r2SCAN+rVV10 with the gap of HSE06, with independent particles run on Ba2OS [R-3m] finished: film's extinction coefficient k at 193 nm = 0.77, film's refractive index n at 193 nm = 2.44
r2SCAN meta-GGA run on GeSi₃ [Cc], -1.5% uniaxial strain parallel to [100] finished: lattice constant a = 9.351 Å, lattice constant b = 6.736 Å, lattice constant c = 6.676 Å, density = 3.470 g/cm³, mean distance to the nearest neighbour = 2.342 Å, shortest distance from Si to its first shell of neighbours = 2.316 Å
r2SCAN meta-GGA run on HgCd4S5 [R3m] finished: density = 5.28 g/cm³, energy above competing phases = 10 meV/atom, cohesive energy = 2.64 eV/atom; vs lab value: HgCd4S5 (phase not stated): density 5.492 g/cm³ (orthorhombic, calculated from X-ray cell)
r2SCAN meta-GGA run on Zr₃GeO₈ [I4̄2m], Zr 3d core level, reference: zirconium, in space group 194 finished: binding energy from the valence band top = 179.70 eV, binding energy shift = 0.90 eV, initial state part of the shift = -1.18 eV, screening part of the shift = 2.08 eV
DFT-LDA run on SnZrO3 [P4mm] (remark: doubtful: it includes the strain energy of another functional's geometry) finished: formation energy = -2.71 eV per atom
HSE06 hybrid DFT run on MnAl₆Si₄O₁₉ [P2₁/m] finished: calculated band gap = 2.85 eV
r2SCAN+SOC run on Y₂CoC₄ [Ibam] finished: spin magnetisation = 0.10 T
r2SCAN meta-GGA run on La₂Zr₃Zn₂ [R3m] finished: colour CIELAB (L*) = 82, colour CIELAB (a*) = 0.00, colour CIELAB (b*) = 0.00, colour CIELAB (C*) = 0.00
r2SCAN with HSE06 band edges run on cristobalite-type BAsO₄, silicon replacing boron (SiB), Δμ at the growth limit of lowest defect ΔHf (remark: further charges may be stable) finished: formation energy with Fermi level in mid gap = 0.91 eV
r2SCAN meta-GGA run on WMoCr₄ [F4̄3m] finished: plasma frequency = 3.47 eV, rms Fermi velocity = 2.18 ×10⁵ m/s, resistivity times mean free path = 10.0 ×10⁻¹⁶ Ω m²
r2SCAN+rVV10 with HSE06 band edges run on film of CuInSe₂(101) (I4̄2d) on AgAlSe₂(101) (I4̄2d) (remark: not checked against measurements) finished: valence offset (film less substrate) = 0.75 eV, conduction offset (film less substrate) = -0.82 eV
r2SCAN+rVV10 run on Cs₃Sb₂I₆Br₃ [P3̄m1] finished: electrons per atom (filled shells, Cs 5p) = 6.0, band centre from the valence band top (filled shells, Cs 5p) = -7.92 eV, electrons per atom (filled shells, Sb 5s) = 1.9, band centre from the valence band top (filled shells, Sb 5s) = -8.28 eV, electrons per atom (filled shells, Sb 5p) = 2.4, electrons per atom (filled shells, I 5p) = 5.4
HSE06 hybrid DFT run on BaCu₃InS₄ [Ama2], (100) slab, outermost layer a half layer of Ba, subsurface S, from the bulk band edges finished: surface electron affinity = 1.85 eV
DFT (PBEsol) run on CsKLi₄AsP [Pmm2], with the lattice vectors of CsRbLi₄AsP finished: lowest optical phonon at the zone centre (negative if imaginary) = 47.41 cm⁻¹
r2SCAN+U run on Mg₁₄MnTiO₁₆ [Pmmm] finished: mean Bader basin volume (Mg) = 4.5 Å³, mean Bader basin volume (Mn) = 8.9 Å³, mean Bader basin volume (Ti) = 9.5 Å³, mean Bader basin volume (O) = 14.0 Å³
HSE06 hybrid DFT run on Ta₉VO₂₅ [I4̄], vanadium antisite on the tantalum site, at (x, y, z) = (0.12, 0.68, 1.0), Wyckoff 8g finished: transition level above valence band (0/-1) = 2.11 eV, transition level below conduction band (0/-1) = 1.94 eV, transition level above valence band (-1/-2) = 3.03 eV, transition level below conduction band (-1/-2) = 1.02 eV